| crystal | symmetry | functional | result |
|---|---|---|---|
| Zr6N2O | P-31m | rMS-RPBEl | conventional cell volume (Z = 1) 147.3 Å³ |
| ordered LuGa<sub>0.5</sub>Al<sub>0.5</sub>O<sub>3</sub> | R3 | SevenNet-l3i5 (machine-learned potential) | volume of the unit cell (hexagonal axes, 30 atoms) 341.7 Å³ |
| B1 Be7 P3 | I2<sub>1</sub>3 | r2SCAN | volume of the conventional unit cell 996.2 Å³; number of formula units Z 8 |
| CaS2 | Pa-3 | vdW-DF-C09 | unit cell volume 284.3 Å³; number of atoms in the cell 12 |
| Ga1 Sb1 Tl6 | P-6m2 | PBE | volume of the conventional unit cell 243.9 Å³; number of atoms in the cell 8; volume per atom 30.49 Å³ |
| Ba1 Mg1 O3 Pt1 | C2/m | r2SCAN+rVV10 | unit-cell volume (Z = 4) 349.2 Å³ |
| Ca2 Si3 Zn5 | P4mm | r2SCAN | cell volume (10 atoms) 178.4 Å³ |
| CrMnF6 | R-3 | r2SCAN | volume of the conventional unit cell (hexagonal axes, 24 atoms) 285.9 Å³; volume per atom 11.91 Å³ |
| Cd4 S1 Se2 Te1 | Cmmm | r2SCAN | volume of the unit cell 376.7 Å³; number of formula units Z 2; volume per atom 23.54 Å³ |
| YPd2Al3 | P6/mmm | PBEsol | cell volume V (Z = 1) 103.2 Å³; volume per atom 17.19 Å³ |
| Mg6S2Te3Se | P1 | LDA | cell volume V (Z = 1) 333.8 Å³ |
| K1 O9 Rb2 Ta3 | P3m1 | AM05 | unit cell volume 194.5 Å³; number of formula units Z 1 |
| Ba2 La1 O3 | Immm | r2SCAN | cell volume V 234.7 Å³; number of atoms in the cell 12; volume per atom 19.56 Å³ |
| Y5IrZn4 | P4/mmm | SevenNet-l3i5 (machine-learned potential) | unit cell volume (Z = 1) 224.1 Å³ |
| Ba12 O19 V4 | P4/m | r2SCAN | unit cell volume (Z = 1) 627.5 Å³ |
| Au1 Ga1 Mg1 | P-62m | r2SCAN | volume of the conventional unit cell (9 atoms) 159.1 Å³ |
| Ba3 Cs1 Ge24 | Fm-3m | r2SCAN | unit cell volume 2855 Å³; number of atoms in the cell 112 |
| Mo2 O36 Sc18 Te1 | P-3 | r2SCANh | unit cell volume 641.2 Å³; number of atoms in the cell 57; volume per atom 11.25 Å³ |
| O4 Si1 Zr1 | F-43m | PBE | cell volume (Z = 4) 570.4 Å³; volume per atom 23.77 Å³ |
| B2 AgCd | - | MACE-MPA-0 (machine-learned potential) | conventional cell volume (2 atoms) 38.77 Å³; volume per atom 19.38 Å³ |
| ZrNi3 | Fmmm | PET-OMat-S (machine-learned potential) | volume of the conventional unit cell (Z = 4) 210.3 Å³ |
| Be7 Hg1 Po8 | C2 | r2SCAN | unit cell volume (Z = 2) 854.7 Å³ |
| Hg2 S1 Te2 Zn1 | P3m1 | Stillinger-Weber (force field) | unit cell volume (6 atoms) 168.9 Å³ |
| YSnN2 | R-3m | r2SCAN+D3(BJ)-ATM | unit-cell volume (hexagonal axes, 12 atoms) 173.4 Å³; volume per atom 14.45 Å³ |
| pyrite-type NiS<sub>2</sub> | Pa-3 | optB88-vdW | cell volume 181.2 Å³; number of formula units Z 4; volume per atom 15.10 Å³ |
| Au1 Ba4 Rh2 Zn1 | P-6m2 | SevenNet-0 (machine-learned potential) | unit cell volume (8 atoms) 316.6 Å³ |
| Mg1 S4 Si1 Tl2 | I-42m | r2SCAN+D3(BJ)-ATM+SOC | cell volume 377.8 Å³; number of atoms in the cell 16 |
| Hg1 S3 Te1 Zn3 | R3m | SevenNet-l3i5 (machine-learned potential) | cell volume V (hexagonal axes) 565.2 Å³; number of formula units Z 3 |
| Be2 Cd1 Mg1 Te4 | P3m1 | r2SCAN | unit cell volume 226.6 Å³; number of formula units Z 1; volume per atom 28.32 Å³ |
| YFe6Ga6 | Immm | PET-OMat-S (machine-learned potential) | cell volume V (Z = 2) 370.6 Å³; volume per atom 14.25 Å³ |
| ScMnFe4Si4 | Pmc21 | r2SCAN | unit-cell volume 253.2 Å³; number of formula units Z 2 |
| Al2 Cr1 Ir2 Ni1 Ti2 | P-4m2 | LDA | conventional cell volume (8 atoms) 104.6 Å³ |